Computed values

[r2SCAN] SrBiO2(NO3) (space group Cm): strontium electric field gradient (Vzz) = -2.75 ×10²¹ V/m², quadrupole asymmetry parameter for strontium = 0.91, absolute value of the nuclear quadrupole coupling constant of strontium = 20.3 MHz, max. NQR freq. (Sr) = 3.14 MHz, bismuth electric field gradient (Vzz) = -40.8 ×10²¹ V/m², quadrupole asymmetry parameter for bismuth = 0.36